Calculated properties

According to r²SCAN, hexagonal NaLa2(CO3)3F in P-6m2 (remark: signs depend on the cell's orientation) has an electrons' part of the Pockels coefficient (r22) of -1.69 pm/V.
At the r2SCAN and r2SCAN+rVV10 level, rhombohedral HgAsP in R3m (remark: signs depend on the cell's orientation) shows an electrons' part of the Pockels coefficient (r33) of 2.32 pm/V, an electrons' part of the Pockels coefficient (r22) of 1.99 pm/V, an electrons' part of the Pockels coefficient (r51) of -1.42 pm/V and an electrons' part of the Pockels coefficient (r13) of -1.01 pm/V.
According to r2SCAN and r2SCAN+rVV10, MgCd3Te4 in I-42m (remark: signs depend on the cell's orientation) has an electrons' part of the Pockels coefficient (r63) of -3.87 pm/V and an electrons' part of the Pockels coefficient (r41) of -3.88 pm/V.
At the r2SCAN and r2SCAN+rVV10 level, rhombohedral AgScTe2 in R3m (remark: signs depend on the cell's orientation) shows an electrons' part of the Pockels coefficient (r33) of 1.54 pm/V, an electrons' part of the Pockels coefficient (r22) of -0.45 pm/V, an electrons' part of the Pockels coefficient (r13) of 0.54 pm/V and an electrons' part of the Pockels coefficient (r51) of 0.60 pm/V.